{"formula": "EuZr(BO3)2", "sg": "P-31c", "xc": "r2SCAN", "remark": "the magnetic order is undecided", "total spin moment [μB/formula unit]": 7.0}
{"formula": "Nb2Mo3O14", "sg": "R-3m", "xc": "HSE06", "total spin moment [μB/formula unit]": 0.00}